Calculated properties

r²SCAN predicts that NbRh$_6$Pt$_2$ in C2/m has a density of states at the Fermi level with spin-orbit coupling of 1.01 per eV per atom and a cohesive energy including spin-orbit coupling of 5.64 eV per atom.